First-principles data

## Sr2Au3Ga2 (Cmcm)
r²SCAN results
N(E_F) including spin-orbit coupling: 0.39 per eV per atom

## Sr-Rh-Bi compound SrRhBi (Pnma)
r²SCAN results
B_0: 70 GPa

## ThPo2 (P-3m1)
HSE06+D3 results
calculated E_g^dir: 1.54 eV
calculated E_g^SOC: 0.51 eV
density: 9.28 g/cm3
energy relative to competing phases: 163 meV/atom

## a-Ta0.56Nb0.3Bi0.14Ox
r²SCAN+rVV10 results
remark: a learned potential made the glass
average Born effective charge of Bi: 4.46 e
average Born effective charge of Nb: 6.07 e
average Born effective charge of O: -2.51 e
average Born effective charge of Ta: 6.18 e

## calcium palladium germanide Ca3Pd2Ge7 (Cmmm)
r²SCAN results
4d orbital population per Pd atom (occupied states): 9.3
normalized first moment of the occupied Pd 4d projected density of states about E_F: -3.96 eV
4s orbital population per Ge atom (occupied states): 1.6
normalized first moment of the occupied Ge 4s projected density of states about E_F: -8.33 eV
4p orbital population per Ge atom (occupied states): 2.9
normalized first moment of the occupied Ge 4p projected density of states about E_F: -3.03 eV

## K2MnCl4·2H2O (I-42m)
r²SCAN+U shifted to the HSE06 gap results
refractive index at 589 nm (E ⊥ c): 1.68
refractive index along the c axis at 589 nm: 1.63

## lanthanum thulium silicide La2TmSi2 (P4/mbm)
r²SCAN+rVV10 results
density: 6.36 g/cm3
energy relative to competing phases: -8 meV/atom
density of states at the Fermi level: 0.80 per eV per atom

## NbRu (110) [P4/mmm] deposited on Nb3Te4 (10-10) [P63/m]
r²SCAN+rVV10 results
W_sep: 2.40 J/m²
minimum atom–atom distance between film and substrate: 2.44 Å
ΔΦ (NbRu relative to Nb3Te4): -0.225 eV

## Ba-Sr-In-Sn compound Ba2Sr3In5Sn (P-6m2)
r²SCAN results
formation energy: -0.60 eV/atom

## strontium palladium zinc phosphide Sr4Pd5ZnP6 (Immm)
r²SCAN results
avg. Bader charge (Sr): 1.41 e
avg. Bader charge (Pd): -0.38 e
avg. Bader charge (Zn): 0.51 e
avg. Bader charge (P): -0.71 e

## β-Ga2O3 (C2/m), Hf on Ga's site, site 4i at 0.34 0 0.19
r²SCAN with HSE06 band edges results
remark: further charges may be stable
donor level (+/0) below E_c: 0.03 eV

## antimony sulfide bromide (Pnma), CB electrons
HSE06 + spin-orbit coupling results
thermoelectric power at 600 K and a carrier density of 1e+18 cm⁻³: -626 μV K⁻¹
thermoelectric power at 600 K and a carrier density of 1e+19 cm⁻³: -428 μV K⁻¹
thermoelectric power at 600 K and a carrier density of 1e+20 cm⁻³: -231 μV K⁻¹
thermoelectric power at 600 K and a carrier density of 1e+21 cm⁻³: -53 μV K⁻¹